crystal	symmetry	functional	calculated onset above band gap [eV]	onset of direct absorption at 10 per μm [eV]	direct absorption at 589 nm [per μm]	efficiency of an ideal solar cell 0.5 μm thick by direct absorption [%]
SbNS	#14	r²SCAN+rVV10 shifted to the HSE06 gap	0.41	2.87	0.00	11.2